Within DFT (r2SCAN), PaRu2Ga in Fm-3m, no. 225 is found to have a net magnetization of 0.00 μ_B/atom.
KLi2P in Pmmn, no. 59 was studied in G0W0 with the Wannier-Mott model (from r2SCAN) (remark: with the Wannier-Mott model standing in for that equation), where its computed optical energy gap from BSE on top of G0W0 equals 2.10 eV.
Sn2Ge in Fm-3m, no. 225 was studied in DFT (PBEsol), where its crystallographic density Dx equals 6.372 g/cm^3, its mean nearest-neighbour distance equals 2.972 Å, its a-axis lattice constant equals 6.863 Å and its average Sn-site bond length (4 nearest neighbors) equals 2.972 Å.
Within hybrid DFT (HSE06), Li3BiTe3 in R-3 is found to have a computed minimum direct band gap of 2.45 eV.